With PBEsol, we obtain for AgCdCO3H (space group P-6m2) an elastic tensor component C33 of 129.1 GPa, an elastic tensor component C44 of 5.60 GPa, a VRH Poisson's ratio of 0.433, a longitudinal sound velocity v_l (polycrystalline) of 4.179 km/s, a transverse wave speed c_T in a polycrystalline solid of 1.433 km/s and an elastic-constant Debye temperature T_D of 212.3 K. Calculations on Nb3VO10 (space group P1) with PET-OMAD-S (machine-learned potential) yield a volume of 11.6 Å³ per atom. Calculations on Ba2AgN (space group R3m) with HSE06 yield a calculated band gap E_g of 0.81 eV. With r2SCAN, we obtain for SrMg3Ag2 (space group P6/mmm) a 400–700 nm absorption cross section per volume of a sphere in water in the small-particle limit of 25 μm²/μm³ and a 700–1350 nm absorption cross section per volume of a sphere in water in the small-particle limit of 2.7 μm²/μm³. With r2SCAN, we obtain for interstitial aluminum diffusion in 4H-SiC (+1 charge state) (remark: this method missed its lab check) a (0 0 1) in-plane migration barrier of 1.25 eV. With evGW0@r²SCAN, we obtain for ordered K0.5Rb0.5AlTe2 (space group P2/m) a calculated band gap E_g of 3.28 eV. Calculations on SrAg2GaSn (space group Imm2) with r2SCAN yield an elastic stiffness C44 of 23.4 GPa, an elastic stiffness C55 of 24.0 GPa and an elastic stiffness C66 of 17.4 GPa. Calculations on Hf3ZrO8 (space group I-42m) with HSE06 yield a calculated min. direct gap of 6.16 eV. Calculations on Na2HfSi4O11 (space group C2/c) with r2SCAN yield a distance to the convex hull of 0.0 meV atom⁻¹, a cohesive energy per atom of 6.28 eV/atom, a crystallographic density D_x of 3.63 g/cm3 and an E_form (SOC) of -3.030 eV/atom. Calculations on a MoO3(100) [Pnma]/GaN(110) [F-43m] junction with r²SCAN+rVV10 yield a work of separation of 0.326 J/m², a smallest cross-interface atomic separation of 2.07 angstrom and an interface dipole of 0.561 eV. Calculations on a TaS2(0001) [P63/mmc]/Ba2TiSi2O8(100) [P4bm] junction with r²SCAN+rVV10 (remark: this method failed a lab check: work of separation) yield a work of separation of 0.41 J/m². With PET-OMat-S (machine-learned potential), we obtain for IrAuCu2 (space group R3m) a volume of 14.2 Å³ per atom. With WC, we obtain for Y_La in La2NiAl4Ge2 (space group I4/mmm) (1/8 substitution) a density of states within about 0.4 eV of the Fermi energy of 0.430 states/eV per atom. Calculations on Fe3Pd12Cu (space group P4/mmm) with r2SCAN yield a plasma frequency of 5.43 eV, an RMS Fermi velocity of 4.91 ×10⁵ m/s, a resistivity–mean free path product (ρλ) of 11.0 ×10⁻¹⁶ Ω m², a plasma frequency along the direction where it is lowest of 5.29 eV, a largest principal plasma frequency of 5.50 eV and a figure of merit ρλ along the optimal transport axis of 10.2 ×10⁻¹⁶ Ω m². With r²SCAN+rVV10, we obtain for a ThIr5(10-10) [P6/mmm]/PbSe(111) [Fm-3m] junction a smallest cross-interface atomic separation of 2.39 angstrom. Calculations on Cs2PbGeBr6 (space group Fm-3m) with r²SCAN+rVV10 yield a minimum Ge–Br interatomic distance of 2.74 angstrom, a minimum Pb–Br interatomic distance of 2.94 angstrom and a minimum Cs–Br interatomic distance of 4.02 angstrom. Calculations on CsBa2PuO6 (space group P21/c) with r2SCAN yield a Pu-projected spin moment magnitude from a calculation with spin-orbit coupling of 1.08 μ_B and a total spin magnetic moment with spin-orbit coupling of 0.97 μB per formula unit. Calculations on CsNaAgF6 (space group C2) with r2SCAN yield an Ag magnetic moment of 0.38 μ_B. With PBEsol, we obtain for Ca4CoCuAg2N2 (space group I4/mmm) a calculated band gap E_g of 0.00 eV. With r2SCAN, we obtain for CePtAl2 (space group Cmcm) an elastic stiffness C44 of 41.5 GPa, an elastic stiffness C55 of 77.5 GPa and an elastic stiffness C66 of 31.8 GPa. With r2SCAN, we obtain for the O 1s XPS peak of beta-PtO2 (space group Pnnm) (reference: IrO2, in space group 136) a binding energy E_B (E_VBM = 0) of 529.74 eV, a XPS chemical shift of -0.26 eV, an initial-state component of the XPS chemical shift of -0.71 eV and a final-state contribution to the core-level shift of 0.45 eV. With r2SCAN, we obtain for alpha-OsP4 a band gap pressure coefficient of 0.2 meV/GPa, a calculated volume deformation potential of the band gap a_V of -0.04 eV, a calculated direct band gap deformation potential ∂E_g,dir/∂ln V of -1.68 eV and a hydrostatic bulk modulus of 177 GPa. With r2SCAN, we obtain for AgCuCdSiSe4 (space group I-4) a crystallographic density D_x of 5.44 g/cm3, a signed distance to the hull of all other phases (positive above) of 12 meV atom⁻¹ and a cohesive energy per atom of 3.28 eV/atom. Calculations on Ba6PtAs2N (space group P21/c) with HSE06 yield a calculated min. direct gap of 0.06 eV. With r2SCAN, we obtain for Ca3Ni2P3 (space group Cmcm) a DOS at the Fermi level of 0.45 per eV per atom. With isotropic Eliashberg theory in r²SCAN, we obtain for Li2Zr3N4 (space group R-3m) (spin-orbit: if heavy) an isotropic Eliashberg T_c of 17.3 K. With HSE06, we obtain for Nd2MnRhO6 (space group P21/c) (remark: 4f levels left out) a calculated band gap E_g of 1.98 eV. With r2SCAN, we obtain for Sc4MgRu5 (space group P4/mmm) a minimum Mg–Ru interatomic distance of 2.73 angstrom and a minimum Sc–Ru interatomic distance of 2.74 angstrom. Calculations on K3GaS3 (space group P21/c) with r²SCAN+rVV10 yield a root-mean-square displacement of sulfur atoms along a at 298 K of 0.149 angstrom, a b-axis RMS displacement of S at 298 K of 0.172 angstrom and a 298 K rms displacement ⟨u_c²⟩^(1/2) of sulfur atoms of 0.135 angstrom. Calculations on KAlWO5 (space group C2/c) with HSE06 yield a calculated min. direct gap of 4.05 eV, a calculated band gap including spin-orbit coupling of 3.95 eV and a calculated direct gap E_g,dir with spin-orbit coupling included of 3.98 eV. With r2SCAN, we obtain for Ca2MgGa2 (space group C2/m) an interband imaginary permittivity ε″ at 0.5 eV of 47, an interband imaginary permittivity ε″ at 0.75 eV of 23, an interband imaginary permittivity ε″ at 1 eV of 21, an interband imaginary permittivity ε″ at 1.25 eV of 23, an interband imaginary permittivity ε″ at 1.5 eV of 27 and an interband imaginary permittivity ε″ at 2 eV of 16. Calculations on electrons as charge carriers in orthorhombic NaClO4 with HSE06 + spin-orbit coupling yield a Seebeck coefficient at 900 K and a carrier concentration of 1e+18 cm⁻³ of -566 μV K⁻¹, a Seebeck coefficient at 900 K and a carrier concentration of 1e+19 cm⁻³ of -369 μV K⁻¹ and a Seebeck coefficient at 900 K and a carrier concentration of 1e+20 cm⁻³ of -182 μV K⁻¹.